Gd₂SiMoO₈ (No. 82) by CHGNet 0.3.0 (machine-learned potential) → volume of the unit cell 297.8 Å³, number of formula units Z 2, volume per atom 12.41 Å³